Calculated properties

PET-MAD, harmonic, on a structure that the potential relaxed and DFT didn't run on MoAu3P2 [Pm, #6] finished: MLIP ratio of the top to the bottom of the first phonon gap (1 if gapless) = 1.04, ZPE (MLIP) = 33.6 meV atom⁻¹, vibrational entropy at 298 K from a machine-learning potential = 219.6 J/(mol K)
PET-MAD, harmonic, on a structure that the potential relaxed and DFT didn't run on MgSn3As2Br2 [P-3m1] finished: MLIP ratio of the top to the bottom of the first phonon gap (1 if gapless) = 1, ZPE (MLIP) = 21.5 meV atom⁻¹, vibrational entropy at 298 K from a machine-learning potential = 342.4 J/(mol K)
PET-MAD, harmonic, on a structure that the potential relaxed and DFT didn't run on InTa3N6 [C2/m] finished: MLIP ratio of the top to the bottom of the first phonon gap (1 if gapless) = 1.02, ZPE (MLIP) = 70.7 meV atom⁻¹, vibrational entropy at 298 K from a machine-learning potential = 200 J/(mol K)
a learned potential, harmonic, on a structure that the potential relaxed and DFT didn't run on ordered LaScTe0.5Se2.5 [Amm2, #38] finished: MLIP ratio of the top to the bottom of the first phonon gap (1 if gapless) = 1, ZPE (MLIP) = 26.2 meV atom⁻¹, vibrational entropy at 298 K from a machine-learning potential = 189.5 J/(mol K)
a learned potential, harmonic, on a structure that the potential relaxed and DFT didn't run on Ti9Ta3Sn3C8As3 [Pm, #6] finished: MLIP ratio of the top to the bottom of the first phonon gap (1 if gapless) = 1.46, ZPE (MLIP) = 61.8 meV atom⁻¹, vibrational entropy at 298 K from a machine-learning potential = 577 J/(mol K)
a learned potential, harmonic, on a structure that the potential relaxed and DFT didn't run on HgB2S2 [P-3m1, #164], element: Hg finished: MLIP ratio of the top to the bottom of the first phonon gap (1 if gapless) = 1.3, ZPE (MLIP) = 77.4 meV atom⁻¹, vibrational entropy at 298 K from a machine-learning potential = 114.0 J/(mol K), average vibrational frequency of Hg from a machine-learning potential = 48 cm^-1
PET-OMat, harmonic, on a structure that the potential relaxed and DFT didn't run on YMgFe2 [Pmma, #51] finished: MLIP ratio of the top to the bottom of the first phonon gap (1 if gapless) = 1, ZPE (MLIP) = 32.1 meV atom⁻¹, vibrational entropy at 298 K from a machine-learning potential = 128.8 J/(mol K)
PET-MAD, harmonic, on a structure that the potential relaxed and DFT didn't run on Lu2PtO5 [P3m1, #156] finished: MLIP ratio of the top to the bottom of the first phonon gap (1 if gapless) = 1.02, ZPE (MLIP) = 63.4 meV atom⁻¹, vibrational entropy at 298 K from a machine-learning potential = 169.6 J/(mol K)
a learned potential, harmonic, on a structure that the potential relaxed and DFT didn't run on Mg2HgS3 [Fdd2] finished: MLIP ratio of the top to the bottom of the first phonon gap (1 if gapless) = 1.07, ZPE (MLIP) = 41.3 meV atom⁻¹, vibrational entropy at 298 K from a machine-learning potential = 183.0 J/(mol K)
PET-OMat, harmonic, on a structure that the potential relaxed and DFT didn't run on Nd2Pd3Sb4 [P4/nmm, #129] finished: MLIP ratio of the top to the bottom of the first phonon gap (1 if gapless) = 1.16, ZPE (MLIP) = 19.0 meV atom⁻¹, vibrational entropy at 298 K from a machine-learning potential = 410.4 J/(mol K)
PET-MAD, harmonic, on a structure that the potential relaxed and DFT didn't run on ordered Sc0.75In0.25N [P4/nmm, #129] finished: MLIP ratio of the top to the bottom of the first phonon gap (1 if gapless) = 1, ZPE (MLIP) = 65.4 meV atom⁻¹, vibrational entropy at 298 K from a machine-learning potential = 34.8 J/(mol K)
a learned potential, harmonic, on a structure that the potential relaxed and DFT didn't run on Y3Pd2 [R-3, #148] finished: MLIP ratio of the top to the bottom of the first phonon gap (1 if gapless) = 1, ZPE (MLIP) = 20.1 meV atom⁻¹, vibrational entropy at 298 K from a machine-learning potential = 217.0 J/(mol K)
a learned potential, harmonic, on a structure that the potential relaxed and DFT didn't run on Co21Cu6Al25Ge2 [R-3m] finished: MLIP ratio of the top to the bottom of the first phonon gap (1 if gapless) = 1.14, ZPE (MLIP) = 45.4 meV atom⁻¹, vibrational entropy at 298 K from a machine-learning potential = 1312 J/(mol K)
a learned potential, harmonic, on a structure that the potential relaxed and DFT didn't run on Ti3WMo2B4 [Amm2, #38], element: B finished: MLIP ratio of the top to the bottom of the first phonon gap (1 if gapless) = 1.3, ZPE (MLIP) = 69.2 meV atom⁻¹, vibrational entropy at 298 K from a machine-learning potential = 166 J/(mol K), average vibrational frequency of B from a machine-learning potential = 546 cm^-1, MLIP-predicted per-axis RMS thermal displacement of B atoms at 298 K = 0.063 Å
PET-MAD, harmonic, on a structure that the potential relaxed and DFT didn't run on LaSnTaO6 [P21/c, #14] finished: MLIP ratio of the top to the bottom of the first phonon gap (1 if gapless) = 1.01, ZPE (MLIP) = 63.4 meV atom⁻¹, vibrational entropy at 298 K from a machine-learning potential = 184.5 J/(mol K)
PET-MAD, harmonic, on a structure that the potential relaxed and DFT didn't run on Cu2Be2GeO5 [Ibam, #72] finished: MLIP ratio of the top to the bottom of the first phonon gap (1 if gapless) = 1, ZPE (MLIP) = 84.5 meV atom⁻¹, vibrational entropy at 298 K from a machine-learning potential = 165 J/(mol K)